First-principles data

Calculations on Al5N4P (space group I-4m2, no. 119) with DFT-HSE06 yield a minimum optical phonon frequency ω_min at the Γ point (imaginary modes negative) of 139.5 1/cm. With DFT-r2SCAN, we obtain for CdHgMgTe3 (space group Imm2, no. 44) a minimum optical phonon frequency ω_min at the Γ point (imaginary modes negative) of 25.41 1/cm, a κl,avg (300 K) of 1.365 W/(m K) and a direction-averaged lattice contribution to the thermal conductivity at 300 K with every element isotopically pure of 1.379 W/(m K).